First-principles data

Ca$_4$Cu$_7$P$_5$ [R3m, No. 160] / PET-MAD, by thermodynamic integration / melting point by a universal potential 1520 K / heat of fusion by a universal potential 342 kJ/mol / change of volume on melting by a universal potential 10.1 %
RhZn$_{13}$ [C2/m, No. 12] / PET-MAD, by thermodynamic integration / melting point by a universal potential 889 K / heat of fusion by a universal potential 130 kJ/mol / change of volume on melting by a universal potential 5.1 %